First-principles data

Formula & Space group & Theory & Result \\
\hline
Cr3Co4Ge2 & P-3m1 & PET-OMat-S (machine-learned potential) & cell volume (9 atoms) 106.8 Å³; volume per atom 11.86 Å³ \\
Ba2PdH4 & Pnma, #62 & r²SCAN+rVV10 & cell volume 464.2 Å³; number of atoms in the cell 28 \\
Al7As6Sb & I-4m2, #119 & GFN1-xTB (tight binding) & cell volume 621.5 Å³; number of formula units Z 2; volume per atom 22.20 Å³ \\
Hf2MoAl & Fm-3m, #225 & r²SCAN & cell volume 296.2 Å³; number of formula units Z 4 \\
La2Pd2Al & C2/c & r²SCAN & cell volume 464.8 Å³; number of formula units Z 4 \\
zinc-blende BP & F-43m & PBE0 & cell volume (8 atoms) 92.56 Å³; volume per atom 11.57 Å³ \\
D022 TaPd3 & I4/mmm, #139 & optB88-vdW & cell volume 124.2 Å³; number of formula units Z 2; volume per atom 15.53 Å³ \\
In2Al3P2As3 & C2, #5 & PBEsol & cell volume 473.4 Å³; number of formula units Z 2 \\
ZrNb3N4 & Pm-3m & PBEsol & cell volume 86.42 Å³; number of formula units Z 1 \\
Na2Cu4S3 & C2/m & r²SCAN & cell volume 587.9 Å³; number of formula units Z 4 \\
EuBi2S4 & R-3m & r²SCAN & cell volume (hexagonal axes, 21 atoms) 567.6 Å³ \\
Ag2PdSiO4 & I-4m2, #119 & SevenNet-l3i5 (machine-learned potential) & cell volume (Z = 2) 194.6 Å³; volume per atom 12.16 Å³ \\
ordered Sn2.5Si0.5N4 & Pm, #6 & PBEsol & cell volume (14 atoms) 212.3 Å³ \\
ScNbP2Br2 & Pm, #6 & PET-OMAD-S+D3(BJ) (machine-learned potential) & cell volume 128.9 Å³; number of formula units Z 1; volume per atom 21.49 Å³ \\
SnSi2CGe2 & I-4m2, #119 & MS-B86bl & cell volume 229.6 Å³; number of atoms in the cell 12; volume per atom 19.13 Å³ \\
CaLa3V4O12 & Pm & r²SCAN & cell volume 233.8 Å³; number of formula units Z 1; volume per atom 11.69 Å³ \\
LuNiSi3 & Cmmm, #65 & LDA & cell volume 300.2 Å³; number of atoms in the cell 20; volume per atom 15.01 Å³ \\
3R delafossite YCuO2 & - & HSE06 & cell volume (hexagonal axes, 12 atoms) 183.9 Å³ \\
LaRu2Zn2C & P4/mmm, #123 & PBEsol & cell volume 92.60 Å³; number of atoms in the cell 6 \\
AlAgCu4 & F-43m, #216 & r²SCAN & cell volume (Z = 4) 316.9 Å³ \\
LaCu2O4 & C2/c, #15 & HSE06 & cell volume (Z = 4) 336.0 Å³ \\
TiFeO3 & Amm2, #38 & CHGNet 0.3.0 (machine-learned potential) & cell volume (10 atoms) 122.4 Å³; volume per atom 12.24 Å³ \\
K3TlAc2O6 & C2/m, #12 & r²SCAN & cell volume 447.8 Å³; number of formula units Z 2 \\
W3ZrSi5 & Cm, #8 & r²SCAN & cell volume (18 atoms) 269.5 Å³ \\
Ba2SrNAs & P4/mmm, #123 & HSE06 & cell volume 149.8 Å³; number of formula units Z 1 \\
AuSbO2 & R-3m, #166 & PBE & cell volume (hexagonal axes) 218.4 Å³; number of atoms in the cell 12 \\
SbAs3N4O4 & P1 & PBEsol & cell volume (Z = 1) 194.1 Å³; volume per atom 16.17 Å³ \\
V12O29 & C2/m, #12 & r²SCAN+U & cell volume (82 atoms) 964.3 Å³ \\
BaSrCdAs2 & Cmc21, #36 & PBEsol & cell volume (Z = 4) 588.4 Å³ \\
CaSnO3 & Imma & rigid-ion Morse (force field) & cell volume 250.0 Å³; number of formula units Z 4 \\
Mg2AsI & R3m, #160 & PBE+D3(BJ) & cell volume (hexagonal axes) 367.8 Å³; number of atoms in the cell 12; volume per atom 30.65 Å³ \\
C13H10AgF3N4O3S & P-1, #2 & r²SCAN+rVV10 & cell volume (Z = 2) 750.4 Å³ \\